First-principles data

formula; symmetry; case; method; remark; result
BaTiF6(11-20) [R-3m] on top of RuAl2(111) [Fddd]; -; -; r2SCAN+rVV10 with HSE06 band edges; -; "VBO (BaTiF6 relative to RuAl2) -6.67 eV; CBO (BaTiF6 relative to RuAl2) -0.628 eV"
monoclinic Zn7Au4Y3; C2/m, No. 12; -; r2SCAN; -; "distance between the nearest gold and zinc atoms 2.56 angstrom; d_NN(Zn–Zn) 2.59 angstrom; distance between the nearest yttrium and gold atoms 3.01 angstrom; distance between the nearest yttrium and zinc atoms 3.07 angstrom"
SnPtSc; -; (10-10) surface slab, thickness t ≈ 8 Å; vdW-DF-cx; -; E_vac − E_F 4.81 eV
orthorhombic HfSr2S4; Pbam, No. 55; -; r2SCAN+SOC; -; intrinsic Seebeck coefficient at 900 K -259 μV/K
Mg2Mn2S3Se; Cm; -; r2SCAN; -; V/N 22.9 Å3/atom
orthorhombic ScAuNaTe3; Cmcm, No. 63; -; r2SCAN+rVV10; -; density of states at the Fermi energy including spin-orbit interaction 0.34 per eV per atom
Sb2B3P4As; R3m; on the lattice of Al2B3P4As; r2SCAN; without LO-TO splitting; top zone-centre optical mode 874 cm-1
tetragonal HgCu2S; I-42d, No. 122; -; r2SCAN; -; "copper electric field gradient (V_zz) -8.10 ×10²¹ V/m²; quadrupole asymmetry parameter for copper 0.27; magnitude of e²qQ/h at the Cu site 43.1 MHz; highest nuclear quadrupole resonance frequency of copper 21.8 MHz; sulfur electric field gradient (V_zz) 2.69 ×10²¹ V/m²; quadrupole asymmetry parameter for sulfur 0.00"